First-principles data

Q: What does r2SCAN+D3 give for pyrite-type ZnS₂?
A: The unit cell volume (12 atoms) is 206.6 Å³.

Q: What does r2SCAN+U+rVV10 give for monoclinic C₂H₇MnO₈P (P2₁/c)?
A: The unit cell volume (Z = 4) is 658.2 Å³.

Task: estimate the PET-OMat-S (machine-learned potential) result for MgSb2C2 (P-3m1).
Answer: unit cell volume 94.45 Å³, number of formula units Z 1 and volume per atom 18.89 Å³

Q: What does SevenNet-l3i5 (machine-learned potential) give for triclinic BaAg₂SnTeS₂Se (P1)?
A: The unit cell volume is 232.9 Å³ and the number of formula units Z is 1.

Q: What does r²SCAN give for rhombohedral Ba-Au compound Ba₃Au₄ (R-3)?
A: The unit cell volume (hexagonal axes) is 1290 Å³, the number of formula units Z is 6 and the volume per atom is 30.71 Å³.

Task: estimate the r²SCAN result for ZB GaAs.
Answer: unit cell volume (8 atoms) 181.8 Å³

Task: estimate the r²SCAN result for Sc2RhIr4AlB2 (P2/m).
Answer: unit cell volume 264.6 Å³ and number of atoms in the cell 20

Task: estimate the r²SCAN result for BaCu3In (I4mm).
Answer: unit cell volume 214.3 Å³, number of atoms in the cell 10 and volume per atom 21.43 Å³

Q: What does GGA-PBEsol give for monoclinic cadmium germanide (Cd₂Ge₃) (C2/m)?
A: The unit cell volume (10 atoms) is 202.6 Å³ and the volume per atom is 20.26 Å³.

Task: estimate the GGA-PBEsol result for Al2PAs (R3m).
Answer: unit cell volume (hexagonal axes, 24 atoms) 519.9 Å³

Q: What does r²SCAN give for tetragonal ruthenium gallium germanide (Ru₃GaGe₂) (P4/mmm)?
A: The unit cell volume is 81.24 Å³ and the number of formula units Z is 1.

Task: estimate the r²SCAN result for Ni6GaAs (P4/mmm).
Answer: unit cell volume 88.63 Å³ and number of atoms in the cell 8

Task: estimate the r2SCAN+rVV10 result for triclinic gallium sulfide (Ga₃S₄) (P1).
Answer: unit cell volume (56 atoms) 1220 Å³

Q: What does r²SCAN give for tetragonal lithium yttrium sulfide (LiYS₂) (I4₁/amd)?
A: The unit cell volume (16 atoms) is 328.1 Å³ and the volume per atom is 20.51 Å³.

Task: estimate the GFN1-xTB (tight binding) result for rhombohedral Ga₇N₆As (R3m).
Answer: unit cell volume (hexagonal axes, Z = 3) 603.8 Å³

Task: estimate the MACE-MPA-0 (machine-learned potential) result for chalcopyrite AgGaTe₂.
Answer: unit cell volume (Z = 4) 508.4 Å³

Task: estimate the r²SCAN result for GdNb2B6 (P63/mmc).
Answer: unit cell volume (18 atoms) 182.0 Å³

Task: estimate the optB86b-vdW result for trigonal bismuth tin telluride (Bi₄SnTe₇) (P-3m1).
Answer: unit cell volume 410.6 Å³, number of formula units Z 1 and volume per atom 34.22 Å³

Q: What does EAM (force field) give for cubic Co-Pd compound CoPd₇ (Fm-3m)?
A: The unit cell volume is 459.0 Å³ and the number of atoms in the cell is 32.

Q: What does PET-OMat-S (machine-learned potential) give for hexagonal niobium telluride (Nb₃Te₄) (P6₃/m)?
A: The unit cell volume is 373.0 Å³ and the number of atoms in the cell is 14.

Q: What does GGA-PBEsol give for monoclinic GaAl₂N₂As (Cm)?
A: The unit cell volume is 166.4 Å³ and the number of formula units Z is 2.

Q: What does r2SCAN+U give for AgFeW2O8 (P2/c)?
A: The unit cell volume (24 atoms) is 288.5 Å³.

Q: What does HSE give for tetragonal KHgPdAlS₄ (I-4)?
A: The unit cell volume (Z = 2) is 358.6 Å³ and the volume per atom is 22.41 Å³.

Q: What does PET-OMAD-S (machine-learned potential) give for rhombohedral Ni-Ag compound NiAg (R-3m)?
A: The unit cell volume (hexagonal axes) is 81.19 Å³ and the number of formula units Z is 3.